First-principles data

Task: estimate the HSE06 + spin-orbit coupling result for the interface of Al0.3125Ga0.6875N with Al0.1875Ga0.8125N, pseudomorphic on Al0.1875Ga0.8125N(0001) (remark: this method failed a lab check: barrier for holes).
Answer: hole barrier from the first layer into the second -0.0949 eV